Computed values

When SrSiAs2 [I-42d] is calculated with r²SCAN+rVV10, the field gradient Vzz (Sr) is 4.75 ×10²¹ V/m², the field gradient's asymmetry (Sr) is 0.00, the quadrupole coupling size (Sr) is 35.1 MHz, the highest NQR line (Sr) is 5.84 MHz, the field gradient Vzz (Si) is 2.44 ×10²¹ V/m² and the field gradient's asymmetry (Si) is 0.00.

When the O_{i} defect in Sr3ZnPdO6 [R-3c] (at the allowed chemical potentials that minimize its formation energy) is calculated with r²SCAN with HSE06 band edges, the formation energy with Fermi level in mid gap is 2.16 eV.

We ran DFT-r2SCAN on MnPd2Cu [I4/mmm] and found that its log moment slope with log volume is 0.31 and its hydrostatic bulk modulus is 154 GPa.

We ran DFT-r2SCAN on the (101) surface of Fe2Al3 [I4/mmm] (top layer Fe, then Fe and, on the other side, top layer Al, then Al and Al) and found that its mean surface energy is 2.11 J/m² and its mean tensile surface stress averaged over directions is 1.1 N/m.